Simulation summary

r²SCAN run on Sc2O3 (scandium oxide) (R-3c) finished: effective mass of electrons in the (001) plane = 1.6 m0, electron m* (∥ c) = 4.4 m0
r²SCAN run on Ruddlesden–Popper NaNdO4Ti (P4/nmm) finished: effective mass of electrons in the (001) plane = 0.61 m0
r2SCAN+rVV10 run on GeHgTe4Tl2 (I-42m) finished: effective mass of electrons in the (001) plane = 0.16 m0, electron m* (∥ c) = 0.14 m0
r2SCAN+rVV10 run on BaAu2Te2 (I41/amd) finished: effective mass of electrons in the (001) plane = 0.43 m0, electron m* (∥ c) = 0.21 m0